First-principles data

Calculations on C6H5ClN2O (#14) with r2SCAN with spin–orbit coupling yield a valence-band spin splitting of 0.00 meV, a VB spin-splitting coefficient α of 0.00 eV Å, a CB spin splitting of 0.00 meV and a k-linear conduction-band spin-splitting coefficient of 0.00 eV Å.

Calculations on CdK2SiS3Te (#8) with HSE06 yield a calculated electronic band gap of 2.1 eV.

With r2SCAN, we obtain for tetragonal thorium diarsenide an arsenic 4p band centre (filled states only, Fermi level at zero) of -2.19 eV.

Calculations on AuPt2Pd (#166) with r2SCAN yield an unscreened plasma frequency of 6.48 eV, an RMS Fermi velocity of 4.80 ×10⁵ m/s, a ρλ of 6.62 ×10⁻¹⁶ Ω m², a lowest plasma frequency ω_p of 5.27 eV, an ω_p,max of 7.00 eV and a ρ_0λ along the best axis of 5.71 ×10⁻¹⁶ Ω m².

Calculations on H in an interstitial position neighboring a substitutional S impurity at the N site (H_i–S_N) in c-boron nitride with HSE06 yield a metastable (1+/0) CTL above the VBM of 2.40 eV and a metastable (1+/0) CTL below the CBM of 3.40 eV.

With HISS, we obtain for Sn3Np (#123) a calculated electronic band gap of 0.0 eV. Experimentally, Sn3Np (phase not stated) has a band gap of 0 eV (metallic, no gap).

Calculations on Te 3d5/2 core electrons in ordered Mg0.25Cd0.75Te (#215) with HSE06 yield an E_B measured from E_VBM of 568.69 eV.

With PBEsol, we obtain for V2SnO6 (#15) (fixed SnNb2O6 cell) a lowest zone-center optical phonon frequency (negative if imaginary) of -108.9 cm-1.